Simulation summary

| Compound | Symmetry | Theory | Remark | Result |
|---|---|---|---|---|
| glassy Ge0.28Te0.72 | - | r2SCAN+rVV10 | a learned potential made the glass | density ρ 5.44 g/cm3 |
| VCu3P2 | R-3m | r2SCAN+rVV10 | - | density ρ 5.84 g/cm3; decomposition energy ΔE_d (compound minus competing phases) 176 meV atom⁻¹; cohesive energy 4.26 eV atom⁻¹; Fermi-level density of states 0.27 per eV per atom |
| SrAl2O4 | C2 | r2SCAN+rVV10 | - | density ρ 3.58 g/cm3; decomposition energy ΔE_d (compound minus competing phases) 15 meV atom⁻¹; cohesive energy 6.31 eV atom⁻¹ |
| glassy Ti0.64Al0.31Ge0.05O1.845 | - | r2SCAN+rVV10 | a learned potential made the glass | density ρ 3.815 g/cm3; E-modulus 138 GPa; average cation coordination number 5.31; average bond distance 1.901 Å; per-atom formation energy -3.18 eV atom⁻¹ |